| Crystal | Space group | Method | Result |
|---|---|---|---|
| TiCoRhSi | F-43m | r2SCAN+SOC | magnetization due to electron spin 0.45 T |
| WSb2O6 | #42 | r2SCAN, an upper bound | stabilisation energy of the polar phase relative to the non-polar reference 136.6 meV per atom; polarization switching barrier 136.6 meV per atom |